DFT results

compound, symmetry, method, plasma frequency [eV], rms Fermi velocity [×10⁵ m/s], resistivity times mean free path [×10⁻¹⁶ Ω m²], lowest plasma frequency [eV], highest plasma frequency [eV], resistivity times mean free path along best axis [×10⁻¹⁶ Ω m²]
UNiCsS3, Cmcm, r²SCAN+rVV10, 1.35, 2.63, 70.8, 0.08, 2.23, 26.1
WVHf, Imma, r²SCAN, 4.01, 2.77, 9.59, 3.53, 4.82, 7.22
Rh4La3Si4, Immm, r²SCAN, 2.93, 3.65, 22.1, 1.87, 3.42, 15.7
YMg2Ga2, I4/mmm, r²SCAN, 4.30, 6.85, 19.6, 3.78, 4.54, 18.6
Ag3PdHf2, P4mm, r²SCAN, 3.13, 5.21, 26.9, 1.76, 3.63, 20.1
Ir2NbTaSr, I-4m2, r²SCAN, 3.83, 4.71, 16.7, 3.02, 4.18, 14.5
InAu2Pd6, C2/m, r²SCAN, 4.24, 4.08, 14.2, 3.80, 4.75, 12.7
ScMoNi6, Pmm2, r²SCAN, 3.07, 2.42, 14.8, 2.96, 3.24, 13.4
Rh6La2Sb, C2/m, r²SCAN, 3.16, 2.78, 15.4, 1.96, 3.76, 11.1
Al8Fe4Th, I4/mmm, r²SCAN, 2.59, 2.78, 22.0, 2.35, 3.01, 16.6
In5Co6Mn, Cmmm, r²SCAN, 3.12, 3.41, 18.6, 2.42, 4.09, 11.2
Cs2Tl2Te2Se, C2/m, r²SCAN+rVV10, 0.71, 3.34, 370, 0.24, 1.08, 177